[DFT-PBE] TlMgBi (space group P4/nmm, no. 129) (remark: doubtful: it includes the strain energy of another functional's geometry): ΔEf = -0.16 eV per atom
[DFT-PBE] MnAlSi (space group P4/nmm, no. 129): ΔEf = -0.41 eV per atom
[DFT-r2SCAN] HfW2N (space group P4/nmm, no. 129): ΔEf = -0.89 eV per atom
[AM05] Pb3CdZnSe5 (space group Cm) (remark: doubtful: it includes the strain energy of another functional's geometry): ΔEf = -0.49 eV per atom